Calculated properties

| Formula | Symmetry | Theory | Result |
|---|---|---|---|
| CeCuGe | P6_3/mmc | r2SCAN | Drude plasma energy ħΩ_p 1.47 eV; rms Fermi velocity ⟨v_F²⟩^(1/2) 3.02 ×10⁵ m/s; bulk resistivity × electron mean free path 84.5 ×10⁻¹⁶ Ω m²; ħω_p,min 0.73 eV; largest principal plasma frequency 1.73 eV; resistivity–mean free path product along the best axis 64.3 ×10⁻¹⁶ Ω m² |
| G-phase Nb6Ni16Si7 | - | r2SCAN | Drude plasma energy ħΩ_p 1.81 eV; rms Fermi velocity ⟨v_F²⟩^(1/2) 1.58 ×10⁵ m/s; bulk resistivity × electron mean free path 26.4 ×10⁻¹⁶ Ω m² |
| Ti3Pd4Al2 | C2/m | r2SCAN | Drude plasma energy ħΩ_p 2.22 eV; rms Fermi velocity ⟨v_F²⟩^(1/2) 2.30 ×10⁵ m/s; bulk resistivity × electron mean free path 25.1 ×10⁻¹⁶ Ω m²; ħω_p,min 1.78 eV; largest principal plasma frequency 2.50 eV; resistivity–mean free path product along the best axis 21.6 ×10⁻¹⁶ Ω m² |
| NbRuTe2 | P2_1/c | r²SCAN+rVV10 | Drude plasma energy ħΩ_p 1.75 eV; rms Fermi velocity ⟨v_F²⟩^(1/2) 1.85 ×10⁵ m/s; bulk resistivity × electron mean free path 32.3 ×10⁻¹⁶ Ω m²; ħω_p,min 1.27 eV; largest principal plasma frequency 2.02 eV; resistivity–mean free path product along the best axis 25.7 ×10⁻¹⁶ Ω m² |